Crystal	Symmetry	System	Functional	Remark	Result
tetragonal Pd3Ni (103)	P4/mmm	-	DFT-r2SCAN	-	surface energy γ 1.7 J/m²
triclinic Hf3Y4O12	P-1	-	Boltzmann equation in r²SCAN	-	coherence fraction κ_C/(κ_P + κ_C) at 300 K from r2SCAN BTE calculations 7.24 %; lattice thermal conductivity anisotropy ratio κ_max/κ_min at 300 K (BTE, r2SCAN) 1.43; smallest eigenvalue of the κ_L tensor at 300 K (r2SCAN-BTE) 5.41 W m-1 K-1; ⟨Γ/ω⟩ (phonon BTE, r2SCAN, 300 K) 1.92 %; orientation-averaged phonon thermal conductivity at 300 K from r²SCAN Boltzmann transport calculations 6.42 W m-1 K-1; mean phonon thermal conductivity κ_ph at 300 K and 20 nm grain size calculated with the r2SCAN functional 2.46 W m-1 K-1
orthorhombic RhV	Cmmm	-	DFT-r2SCAN	-	magnetic moment per atom 0.0 μB per atom
monoclinic InAg4Y3Se8	C2/m	-	DFT-r2SCAN	doubtful: it includes the strain energy of another functional's geometry	formation energy per atom -1.1 eV per atom
Li4MnSnW2O12	P1	-	r²SCAN+U	-	magnetic moment per atom 0.1 μB per atom
monoclinic Mg2Ge3O8	C2/m	Mg-on-Ge antisite, 2a (0, 0, 0)	r²SCAN with HSE06 band edges	further charges may be stable	zero-phonon line for electron capture in charge state -1 3.24 eV; lattice relaxation energy for electron capture by the -1 charge state 1.36 eV; average phonon energy for electron capture in charge state -1 61 meV; lower bound to the Huang-Rhys S factor for electron capture at a centre in charge state -1 22.2; classical NMP barrier (e⁻ capture, initial charge state -1) 0.66 eV; luminescence band maximum for radiative capture of an electron by the defect with charge -1 1.89 eV
P-43m Cu3TaTe4(110) covered by Fm-3m Pt(110)	-	-	r²SCAN+rVV10	this method failed a lab check: work of separation	ideal work of separation 2.57 J/m²
NaAg2Br4	Imma	-	r²SCAN+rVV10	-	Im ε_inter at ħω = 3 eV 0.43; Im ε_inter at ħω = 5 eV 2.8
orthorhombic GaTc2Th2	Immm	-	DFT-r2SCAN	-	formation energy per atom -0.2 eV per atom
amorphous B42Si30C21H7 (density 2.500 g/cm³)	-	-	r²SCAN+rVV10	a learned potential made the glass	E-modulus 231 GPa; average bond length 1.887 Å; energy of formation 0.265 eV per atom; P -1.6 GPa
hexagonal CaBaNH	P63mc	-	GW (G₀W₀@HSE06)	-	computed minimum direct band gap 2.870 eV
monoclinic InNi2Sc4Si4	C2/m	-	DFT-r2SCAN	-	twice the first moment of the Eliashberg function α²F(ω) in r2SCAN 164 meV²; α²F-weighted log-average phonon energy from r2SCAN 21.9 meV; thermodynamic critical field H_c at 0 K 0 mT
LuZn3N3	P63/mmc	-	DFT-r2SCAN	-	in-plane electron effective mass m*_ab 0.14 m_e; electron mass parallel to the c-axis 0.17 m_e
monoclinic C4H12Cl4S2Zr	Cc	-	r²SCAN + SOC	-	valence-band spin splitting Δ_v 1 meV; conduction-band spin splitting 16 meV
hexagonal In3Ni2IrMg3	P-62m	-	DFT-PBEsol	-	lowest optical-branch frequency at the BZ center (negative for an imaginary mode) 75.13 cm-1
tetragonal Ir2SrGe2	I4/mmm	-	DFT (LDA)	-	shear elastic modulus 77 GPa; E-modulus 191 GPa
monoclinic Zr3HfPb4S12	Pm	-	MACE-MPA-0 (machine-learned potential)	-	Hill shear modulus 17.41 GPa; Hill Young's modulus E_H 43.86 GPa; ν_VRH 0.259; polycrystalline longitudinal sound velocity 3.092 km/s; transverse sound velocity v_t of the polycrystalline aggregate 1.763 km/s; Debye temperature (elastic) 200.3 K
o-MnDyO3	-	at 300 kelvin	r²SCAN+U	-	intragrain lattice thermal conductivity along a for a grain size of 100 nm 3.4 W m-1 K-1; κ_L along b in a single 100 nm grain 4.8 W m-1 K-1; lattice thermal conductivity κ_L of an individual 100 nm crystallite along the c axis 3.7 W m-1 K-1
monoclinic Ca3Ge2P4	P21/c	-	r²SCAN + SOC	The undoped crystal's own electrons and holes change the coefficient by 10 μV/K or more up to 10¹⁸ per cm³ at 900 K, and the second set's often at heavier doping and lower temperature too. Those values hang on the gap, and on giving electrons and holes the same relaxation time. r2SCAN usually makes a gap too narrow. HSE06 gives these bands a gap of 1.37 eV	undoped electrical conductivity over relaxation time at 600 K 0.00037 ×10¹⁸ per Ω m s; undoped electrical conductivity over relaxation time at 900 K 0.016 ×10¹⁸ per Ω m s
monoclinic La6CP2S3	C2/m	-	r²SCAN+rVV10	-	mean atomic volume 26 Å³/atom
NH4CoPO4·H2O	Pmn21	(100) surface, ending in O over 2 H	r²SCAN+U+rVV10	-	surface energy γ 0.6 J/m²
monoclinic SnGa3Zn	P21/m	-	DFT-r2SCAN	-	CIE 1976 lightness 92; a* value 0.00; b* 1; CIELAB chroma 1
Mg2InSbN4	Pmn21	-	r²SCAN shifted to the HSE06 gap	-	computed absorption onset relative to the band gap 0.05 eV; lowest photon energy with direct absorption coefficient α_dir ≥ 10 μm⁻¹ 3.23 eV; α_dir(589 nm) 0.00 per μm; limiting efficiency of a 0.5-micrometre-thick solar cell based on the direct absorption spectrum 16.3 %
orthorhombic IrRh5Nb6	Immm	-	DFT-r2SCAN	-	spectral reflectance R(λ) at 450 nm 62 %; spectral reflectance R(λ) at 550 nm 63 %; spectral reflectance R(λ) at 633 nm 59 %; spectral reflectance R(λ) at 650 nm 59 %
amorphous Si0.89Al0.11O0.2N1.16	-	-	r²SCAN+rVV10	a learned potential made the glass; this method failed its lab check; its conductivities tend to be low	Allen-Feldman thermal conductivity at 100 K 0.501 W m-1 K-1; Allen-Feldman thermal conductivity at 150 K 0.820 W m-1 K-1; Allen-Feldman thermal conductivity at 200 K 1.07 W m-1 K-1; Allen-Feldman thermal conductivity at 250 K 1.26 W m-1 K-1; Allen-Feldman thermal conductivity at 400 K 1.59 W m-1 K-1; Allen-Feldman thermal conductivity at 500 K 1.71 W m-1 K-1
trigonal AlIn2F9	P321	-	DFT-r2SCAN	-	elastic constant C11 102 GPa; elastic constant C12 9.5 GPa; elastic constant C13 67.3 GPa; elastic constant C33 130 GPa; elastic constant C44 81.0 GPa; elastic constant C14 -41.0 GPa
Nb2V2CN3	P3m1	-	DFT-HSE06	-	electronic density of states near the Fermi level (within about 0.4 eV) 0.281 states/eV per atom
rhombohedral Hg7S2Te5	R3m	at a pressure of 1.5 GPa	PET-OMAD-S (machine-learned potential)	-	mean atomic volume 31 Å³/atom
triclinic C26H22Bi2Br6S4	P-1	-	r²SCAN+rVV10	-	electron effective mass m_e* at 19° from a 0.60 m_e; m_e* at 8° from [1−1−1] 2.8 m_e; m_e* at 23° from [1−11] 17 m_e
MnSi2O5	C2/c	-	r²SCAN+U	-	max. atomic-sphere spin moment m_s 4.19 μ_B
orthorhombic Zn3NiSr2	Pmm2	-	DFT-r2SCAN	-	absorption cross section per unit volume of a small sphere in water from 400 to 700 nm 25 μm²/μm³; absorption cross section per unit volume of a small sphere in water from 700 to 1350 nm 7.3 μm²/μm³
monoclinic CrMoAs4	Cm	-	DFT-r2SCAN	-	bulk elastic modulus 109 GPa